Computed values

rhombohedral Ho3FeO6 (space group No. 148) by r²SCAN => volume of the conventional unit cell (hexagonal axes) 802.2 Å³, number of formula units Z 6
TiO2(B) (space group No. 12) by PET-OMat-S+D3(BJ) (machine-learned potential) => volume of the conventional unit cell 288.8 Å³, number of formula units Z 8
orthorhombic Cs2CaCl3F (space group No. 71) by r²SCAN+rVV10 => volume of the conventional unit cell (Z = 2) 427.6 Å³
tetragonal Nb2MoCo (space group No. 123) by r²SCAN => volume of the conventional unit cell 62.84 Å³, number of formula units Z 1
cubic Ce3GaN (space group No. 221) by HISS (remark: doubtful) => volume of the conventional unit cell (5 atoms) 125.0 Å³, volume per atom 25.00 Å³
tetragonal Hf5Sb4 (space group No. 87) by BEEF-vdW => volume of the conventional unit cell 449.9 Å³, number of atoms in the cell 18
tetragonal TaMo2 (space group No. 139) by GGA-PBEsol => volume of the conventional unit cell 96.05 Å³, number of formula units Z 2, volume per atom 16.01 Å³
Sn2Ge3C (space group P3m1) by HISS => volume of the conventional unit cell 131.1 Å³, number of formula units Z 1, volume per atom 21.85 Å³
cubic SnPb3Se4 (space group No. 221) by GGA-PBEsol => volume of the conventional unit cell (8 atoms) 223.0 Å³
rhombohedral CsKH2 (space group No. 160) by r²SCAN+D4 => volume of the conventional unit cell (hexagonal axes, 12 atoms) 314.9 Å³
orthorhombic V9Zn (space group No. 65) by r²SCAN => volume of the conventional unit cell (20 atoms) 266.2 Å³, volume per atom 13.31 Å³
tetragonal Ca2PdH4 (space group No. 139) by GGA-PBEsol => volume of the conventional unit cell 166.8 Å³, number of formula units Z 2, volume per atom 11.92 Å³
grattarolaite (Fe3PO7) (space group No. 160) by r²SCAN (remark: not the ground state) => volume of the conventional unit cell (hexagonal axes, 33 atoms) 386.8 Å³
monoclinic AgBiS2 (space group No. 12) by r²SCAN => volume of the conventional unit cell (16 atoms) 366.2 Å³
tetragonal RuRhAl2 (space group No. 123) by PET-OMat-S (machine-learned potential) => volume of the conventional unit cell 53.95 Å³, number of formula units Z 1, volume per atom 13.49 Å³
ZnGdPtGe2 (space group I-4m2) by HSE => volume of the conventional unit cell 182.4 Å³, number of formula units Z 2
Li14N5 (space group C2) by r²SCAN => volume of the conventional unit cell (38 atoms) 438.5 Å³
trigonal ZrHf2SSe5 (space group No. 156) by rVV10 => volume of the conventional unit cell 228.3 Å³, number of formula units Z 1
orthorhombic Ag2In2GaSn3 (space group No. 21) by HSE (remark: doubtful: it relaxed to a cell whose proportions differ from the given one's by over 8%) => volume of the conventional unit cell 376.4 Å³, number of formula units Z 2
GaSb by optB86b-vdW => volume of the conventional unit cell (Z = 4) 234.0 Å³
IrNi3Si4 (space group R3) by PET-OMat-S (machine-learned potential) => volume of the conventional unit cell (hexagonal axes) 288.3 Å³, number of atoms in the cell 24
MgGa2Se4 (space group P-42m) by r²SCAN => volume of the conventional unit cell 177.5 Å³, number of formula units Z 1
orthorhombic La3GaP4 (space group No. 26) by r²SCAN+rVV10 => volume of the conventional unit cell (32 atoms) 781.8 Å³, volume per atom 24.43 Å³
orthorhombic TlGaAl2As4 (space group No. 31) by r²SCAN+rVV10 => volume of the conventional unit cell 387.5 Å³, number of formula units Z 2